Computed values

Calculations on NbH [Cccm] with DFT-LDA yield a cell volume V (Z = 4) of 79.07 Å³.
With SevenNet-0 (machine-learned potential), we obtain for Cu6SnGe [P-6m2] a cell volume V of 109.2 Å³, a number of atoms in the cell of 8 and a volume per atom of 13.65 Å³.
With GGA-PBE, we obtain for hcp Pb [P63/mmc] a cell volume V of 63.37 Å³, a number of atoms in the cell of 2 and a volume per atom of 31.69 Å³.
Calculations on Cd2HgZnSe3S [Pmm2] with PET-MAD-S 1.6 (machine-learned potential) yield a cell volume V of 211.3 Å³, a number of formula units Z of 1 and a volume per atom of 26.41 Å³.
With LC-ωPBE+SOC, we obtain for K2PdCl3Br [Amm2] a cell volume V (Z = 2) of 436.6 Å³.
With SevenNet-l3i5 (machine-learned potential), we obtain for AuPb4 [Fd-3m] a cell volume V (40 atoms) of 1332 Å³.
With HSE, we obtain for K2S2O5 [P21/m] a cell volume V of 328.4 Å³ and a number of formula units Z of 2.
With PBEsol+D3(BJ), we obtain for chalcopyrite CuGaSe2 [I-42d] a cell volume V of 343.8 Å³, a number of formula units Z of 4 and a volume per atom of 21.49 Å³.
Calculations on Zr5Sn3O [P6_3/mcm] with DFT-LDA yield a cell volume V of 339.1 Å³ and a number of formula units Z of 2.
With r²SCAN, we obtain for B2NP [P3m1] a cell volume V (Z = 1) of 35.17 Å³.
With r²SCAN, we obtain for Ti6Os5Cd [P4/mmm] a cell volume V of 182.9 Å³, a number of atoms in the cell of 12 and a volume per atom of 15.24 Å³.
Calculations on Cu2TeSeS2 [Cmc21] with r²SCAN yield a cell volume V of 530.4 Å³ and a number of atoms in the cell of 24.
With r²SCAN, we obtain for BaSrCa2 [P4/mmm] a cell volume V of 207.8 Å³ and a number of formula units Z of 1.
With r²SCAN, we obtain for Sc2TcSi2 [C2/m] a cell volume V of 350.2 Å³, a number of atoms in the cell of 20 and a volume per atom of 17.51 Å³.
With SevenNet-0 (machine-learned potential), we obtain for Ca3MgOF6 [Pmn21] a cell volume V (22 atoms) of 306.8 Å³.
With HSE, we obtain for PtRh3Al4 [Im-3m] a cell volume V (Z = 2) of 214.5 Å³ and a volume per atom of 13.41 Å³.
Calculations on Mo2C [Pbcn] with r²SCAN+SOC yield a cell volume V of 148.9 Å³ and a number of atoms in the cell of 12.
With r²SCAN+rVV10, we obtain for Ba2Al [I4/mmm] a cell volume V (Z = 2) of 268.3 Å³.
Calculations on ZrCuAl2 [Cmcm] with r²SCAN yield a cell volume V of 259.3 Å³ and a number of formula units Z of 4.
Calculations on Ni3Tl2SeS [R3m] with r²SCAN yield a cell volume V (hexagonal axes) of 374.3 Å³ and a number of atoms in the cell of 21.
Calculations on Tl2Cu2SnS4 [Ibam] with r²SCAN+D4 yield a cell volume V (36 atoms) of 814.3 Å³.
With r²SCAN+U, we obtain for Li6Ni13Si6O32 [C2/m] a cell volume V (Z = 2) of 1025 Å³ and a volume per atom of 8.990 Å³.
With PBEsol+D3(BJ), we obtain for Ca2H2BrI [P4mm] (remark: doubtful: it relaxed to a cell whose proportions differ from the given one's by over 8%) a cell volume V of 113.7 Å³ and a number of atoms in the cell of 6.
With TM, we obtain for TiHf2O6 [P-31m] a cell volume V (9 atoms) of 103.7 Å³.